Computed values

ordered Cs₀.₅Rb₀.₅Al₀.₅In₀.₅O₂ (No. 10) / DFT (PBEsol) / shear modulus (Hill average) 49.24 GPa / Young's modulus (Hill average) 127.8 GPa / Poisson's ratio (Hill average) 0.298 / longitudinal speed of sound in a polycrystal 5.319 km/s / transverse speed of sound in a polycrystal 2.853 km/s
pyroxene-type BiGaO₃(001)/rhombohedral Ga₂O₃(011̄2) / r2SCAN+rVV10 with HSE06 band edges / valence offset (film less substrate) 2.54 eV / conduction offset (film less substrate) 0.85 eV
Fm-3m Rb2Te(111) on I-42d CuInSe2(103), fit 2 / r2SCAN+rVV10 with HSE06 band edges / valence offset (film less substrate) 0.0574 eV / conduction offset (film less substrate) 1.84 eV
Ti₂CoIr₂CuIn₂ (No. 115) / DFT (r2SCAN) / largest spin moment within a sphere 1.66 μB
delafossite copper aluminum oxide (No. 166), temperature: 300, grain: 20 / r2SCAN+U / lattice thermal conductivity in its best direction at 300 K by the Boltzmann equation in r2SCAN+U 69.67 W/(m K) / mean lattice thermal conductivity with one isotope of each element at 300 K by the Boltzmann equation in r2SCAN+U 61.18 W/(m K) / share of the heat-carrying phonons' scattering that is by four-phonon collisions at 300 K by the Boltzmann equation in r2SCAN+U 10.6 % / free path beyond which half of the heat is carried at 300 K by the Boltzmann equation in r2SCAN+U 69.2 nm / lattice thermal conductivity along a at 300 K by the Boltzmann equation in r2SCAN+U 55.57 W/(m K) / lattice thermal conductivity along b at 300 K by the Boltzmann equation in r2SCAN+U 55.57 W/(m K) [expt.: thermal conductivity = 3.5 W/(m K) (delafossite, 298 K)]
BaAu₂Te₂ (No. 139) / hybrid DFT (HSE06) / calculated band gap 0.78 eV
ordered ZnTe₀.₂₅Se₀.₇₅ (No. 160), Se_{Te} center, growth conditions most conducive to defect formation / r2SCAN+rVV10 with HSE06 band edges (remark: Its formation energy is below zero at every Fermi level, so either the crystal takes up this defect in bulk, or a competing phase that would limit it isn't listed) / formation energy with Fermi level in mid gap -0.19 eV
InGaThBr₆ (No. 163) / r2SCAN+rVV10 / field gradient Vzz (Br) -8.46 ×10²¹ V/m² / field gradient's asymmetry (Br) 0.43 / quadrupole coupling size (Br) 63.2 MHz / highest NQR line (Br) 32.6 MHz
Cd₄SrO₅ (No. 87) / WC / bulk modulus 139 GPa
Sc₃Ni₈Sn (No. 160) / DFT (r2SCAN) / unscreened plasma energy of free electrons 2.71 eV / least unscreened plasma energy over polarisations 2.44 eV / lowest plasmon 13.59 eV / plasmonic quality −ε1/ε2 at 633 nm 0.23 / sunlight absorbed by an opaque piece 38 % / daylight through a 10 nm film 21 %
Bi7InS12 (Pm) / r2SCAN+rVV10 / bulk modulus 34 GPa
Ba₂Ag₇Zn₂ (No. 12) / DFT (r2SCAN) / field gradient Vzz (Ba) 11.8 ×10²¹ V/m² / field gradient's asymmetry (Ba) 0.49 / quadrupole coupling size (Ba) 67.2 MHz / highest NQR line (Ba) 34.9 MHz / field gradient Vzz (Zn) 6.14 ×10²¹ V/m² / field gradient's asymmetry (Zn) 0.10